First-principles data

NbS₂ (R3̄m, no. 166) by r2SCAN+rVV10 → calculated layer band gap 0.00 eV